When CrSb2 (I4/mcm) is calculated with r2SCAN, the conventional cell volume (Z = 4) is 264.2 Å³.
When Bi2Sn3Se6 (Cmcm) is calculated with r2SCAN, the conventional cell volume (Z = 4) is 1269 Å³.
We ran r2SCAN on thortveitite-type In2Ge2O7 (C2/m) and found that its conventional cell volume is 286.4 Å³ and its number of formula units Z is 2.
We ran PBE+U on Eu3GaP3 (Cmce) and found that its conventional cell volume (56 atoms) is 1463 Å³ and its volume per atom is 26.13 Å³.